Within DFT (r2SCAN), Dy1 Ni1 Si2 [Cmcm] is found to have a shear modulus of 73 GPa and a Young's modulus of 186 GPa.